Calculated properties

At the HSE06 level, CrB-type YGe shows a lowest q = 0 optical phonon frequency ν_opt (minus sign if imaginary) of 110.7 cm^-1. According to PBEsol, Nb2VAu2 (I4/mmm) has a lowest q = 0 optical phonon frequency ν_opt (minus sign if imaginary) of 92.27 cm^-1. At the LDA level, AgBiOSe (P4/nmm) (+3% biaxial strain in the (110) plane, other dimensions held) shows a lowest q = 0 optical phonon frequency ν_opt (minus sign if imaginary) of -37.37 cm^-1. According to PBEsol, Zr4CdGa (I422) (-1% uniaxial strain along [110]) has a lowest q = 0 optical phonon frequency ν_opt (minus sign if imaginary) of 85.09 cm^-1. At the r²SCAN level, CoGe2 (Fm-3m) shows a lowest q = 0 optical phonon frequency ν_opt (minus sign if imaginary) of 180.5 cm^-1. According to rVV10, 2H-tantalum diselenide (P63/mmc) has a lowest q = 0 optical phonon frequency ν_opt (minus sign if imaginary) of 15.96 cm^-1. At the GFN1-xTB (tight binding) level, 3R-NbSe2 (R3m) (-0.5% biaxial strain in the (0001) plane) (remark: doubtful: it relaxed to a cell whose proportions differ from the given one's by over 8%) shows a lowest q = 0 optical phonon frequency ν_opt (minus sign if imaginary) of 95.78 cm^-1. According to PET-MAD-S 1.6 (machine-learned potential), La3CdAl3Ge2 (P-62m) has a lowest q = 0 optical phonon frequency ν_opt (minus sign if imaginary) of 61.32 cm^-1. At the PBEsol level, Cd3Zn2Se2Te3 (Imm2) (-1% biaxial strain in the (010) plane) shows a lowest q = 0 optical phonon frequency ν_opt (minus sign if imaginary) of 25.85 cm^-1. According to PBEsol+D4, K2CaH3F (Immm) (+0.5% biaxial strain in the (001) plane) has a lowest q = 0 optical phonon frequency ν_opt (minus sign if imaginary) of 69.63 cm^-1. According to PBEsol+SOC, ThOsH6 (R-3m) (at 4 GPa) has a lowest q = 0 optical phonon frequency ν_opt (minus sign if imaginary) of 82.30 cm^-1. At the PBEsol level, Be2ZnHgS4 (P-42m) shows a lowest q = 0 optical phonon frequency ν_opt (minus sign if imaginary) of 65.28 cm^-1, an average electronic part of the relative permittivity of 6.610 and a long-wavelength refractive index n∞ averaged over polarisation directions of 2.571.